First-principles data

[r²SCAN+U] Sr2HoCu2GaO7 in Ima2: electrons per atom (filled shells, Ga 4p) = 0.8, band centre from the valence band top (filled shells, Ga 4p) = -3.28 eV, electrons per atom (filled shells, O 2p) = 5.1, band centre from the valence band top (filled shells, O 2p) = -2.52 eV
[r2SCAN] CaSr3Ni in Fmm2: density of states within about 0.4 eV of the Fermi level = 0.665 states/eV per atom
[r2SCAN] Ba2Co2As2N in P-1: electrons per atom (filled shells, As 4p) = 4.2, band centre from the Fermi level (filled shells, As 4p) = -2.95 eV, electrons per atom (filled shells, N 2p) = 4.3, band centre from the Fermi level (filled shells, N 2p) = -4.25 eV
[r2SCAN] CaW2Al4 in I4/mmm: plasma frequency = 4.09 eV, rms Fermi velocity = 4.72 ×10⁵ m/s, resistivity times mean free path = 14.5 ×10⁻¹⁶ Ω m², lowest plasma frequency = 3.53 eV, highest plasma frequency = 4.35 eV, resistivity times mean free path along best axis = 12.8 ×10⁻¹⁶ Ω m²
[r2SCAN] RuSn2 in I4/mcm: reflectance (450 nm) = 41 %, reflectance (550 nm) = 38 %, reflectance (633 nm) = 44 %, reflectance (650 nm) = 47 %
[r²SCAN+rVV10] (101) BiTaCl8 surface in Pnma: surface ionization energy = 8.17 eV
[HSE06 with spin-orbit coupling] rhombohedral antimony: calculated band gap = 0.00 eV; vs observed: Sb (amorphous): band gap = 0.1 eV
[HSE06] LaYCrN4 in P2_1/m: calculated band gap = 2.41 eV
[LAK] Cs2Mg2Si2O7 in P-31m: formation energy = -2.60 eV/atom
[r²SCAN+rVV10] KHICl in Pm: mean Bader charge (K) = 0.85 e, mean Bader charge (H) = 0.35 e, mean Bader charge (I) = -0.72 e, mean Bader charge (Cl) = -0.48 e
[r2SCAN] Ti2TaZn3 in P4/mmm: interband ε2 (0.5 eV) = 37, interband ε2 (0.75 eV) = 25, interband ε2 (1 eV) = 23, interband ε2 (1.25 eV) = 24, interband ε2 (1.5 eV) = 23, interband ε2 (2 eV) = 18
[r²SCAN+rVV10 with HSE06 band edges] WS2/GaTe bilayer (remark: this method failed a lab check: barrier for holes): hole barrier from the lower sheet into the upper = 0.209 eV